Calculated properties

r2SCAN+U+rVV10 gives rubidium manganese bromide (Rb₄MnBr₆) (space group R-3c) (at 300 K) a lattice thermal conductivity (kL) of 0.43 W m⁻¹ K⁻¹, a κL (isotopically pure) of 0.44 W m⁻¹ K⁻¹, a κph with boundary scattering for 100 nm grains of 0.40 W m⁻¹ K⁻¹, a lattice thermal diffusivity αL of 0.37 mm²/s, a volumetric heat capacity at constant volume of 1.16 MJ/(m³ K) and a heat-capacity-weighted anharmonic phonon linewidth as a percentage of frequency of 5.8.